Computed values

scheelite-type yttrium orthovanadate (I4_1/a, no. 88), S_i center; r2SCAN (remark: with the framework broken); binding energy for single-S insertion -4.67 eV